Computed values

Crystal & Space group & Theory & Result \\
\hline
Ag2RuF6 & P4_2/mnm & r²SCAN & mean Bader basin volume (Ag) 20.4 Å³; mean Bader basin volume (Ru) 10.8 Å³; mean Bader basin volume (F) 14.7 Å³ \\
BAs (110) on BeS (110) & - & r2SCAN+rVV10 & valence offset (film less substrate) 2.39 eV \\